| Formula | Space group | Theory | Magnetic anisotropy constant K (r²SCAN, self-consistent) [MJ/m³] | Magnetocrystalline anisotropy energy per magnetic site in r2SCAN with self-consistent spin-orbit coupling [meV] |
|---|---|---|---|---|
| Ta4Fe3 | P6/mmm | r²SCAN with spin-orbit coupling, self-consistent | -2.342 | -0.511 |